{"compound": "(201) SnN2 surface", "space_group": "No. 205", "method": "r2SCAN", "specific surface energy [J/m2]": 1.9}
{"compound": "BaAg2Te2", "space_group": "Pnma", "system": "(201) surface", "method": "r2SCAN", "remark": "perhaps lowered by a distortion", "specific surface energy [J/m2]": 0.4}